DFT (r2SCAN) gives the (001) monoclinic Ca2MgRuO6 surface [P21/c, monoclinic] (Ca2O2 termination above 2 O and, on the other side, 2 O termination above MgRu) a γ_avg of 1.27 J m-2 and an isotropic part of the mean tensile surface stress of 1.1 N/m.
DFT (r2SCAN) gives the (103) tetragonal SrMnRhGe2 surface [I-4m2, tetragonal] (Rh termination above Ge and, on the other side, Mn termination above Ge) a γ_avg of 1.02 J m-2 and an isotropic part of the mean tensile surface stress of 0.1 N/m.